r²SCAN+rVV10 run on melt-quenched amorphous As48Ga17Se35 (remark: a learned potential made the glass; the alloy has partly unmixed) finished: mean Born charge (As) = 0.37 e, mean Born charge (Ga) = 2.57 e, mean Born charge (Se) = -1.74 e
r²SCAN+rVV10 run on amorphous Hf70Sc18Al12 oxynitride with 50% N (remark: a learned potential made the glass) finished: mean Born charge (Al) = 2.92 e, mean Born charge (Hf) = 4.80 e, mean Born charge (N) = -3.27 e, mean Born charge (O) = -2.66 e, mean Born charge (Sc) = 3.81 e
r²SCAN+rVV10 run on melt-quenched amorphous 62.1SiO2-24.2B2O3-13.7GeO2 (mol%) (remark: a learned potential made the glass; the cells have voids) finished: mean Born charge (B) = 2.25 e, mean Born charge (Ge) = 3.14 e, mean Born charge (O) = -1.59 e, mean Born charge (Si) = 3.28 e
r²SCAN+rVV10 run on melt-quenched amorphous Si0.67La0.28Al0.05O1.357N0.318 (remark: a learned potential made the glass) finished: mean Born charge (Al) = 2.76 e, mean Born charge (La) = 3.95 e, mean Born charge (N) = -2.30 e, mean Born charge (O) = -1.95 e, mean Born charge (Si) = 3.19 e
r²SCAN+rVV10 run on melt-quenched amorphous Hf0.53Y0.47O1.513N0.168 (remark: a learned potential made the glass) finished: mean Born charge (Hf) = 4.78 e, mean Born charge (N) = -3.07 e, mean Born charge (O) = -2.52 e, mean Born charge (Y) = 3.83 e
r²SCAN+rVV10 run on melt-quenched amorphous 47.1In2O3-29.4SiO2-23.5ZnO (mol%) (remark: a learned potential made the glass) finished: mean Born charge (In) = 3.24 e, mean Born charge (O) = -2.01 e, mean Born charge (Si) = 3.21 e, mean Born charge (Zn) = 2.13 e
r²SCAN+rVV10 run on melt-quenched amorphous 35TiO2-65TeO2 (mol%) (remark: a learned potential made the glass) finished: mean Born charge (O) = -2.39 e, mean Born charge (Te) = 4.52 e, mean Born charge (Ti) = 5.27 e
r²SCAN+rVV10 run on melt-quenched amorphous Al0.47Y0.26Si0.14B0.13O0.92N0.433 (remark: a learned potential made the glass) finished: mean Born charge (Al) = 2.73 e, mean Born charge (B) = 1.93 e, mean Born charge (N) = -2.33 e, mean Born charge (O) = -2.07 e, mean Born charge (Si) = 3.07 e, mean Born charge (Y) = 3.64 e
r²SCAN+rVV10 run on melt-quenched amorphous Si73H27 (mass density 1.958 g cm⁻³) (remark: a learned potential made the glass) finished: mean Born charge (H) = -0.58 e, mean Born charge (Si) = 0.22 e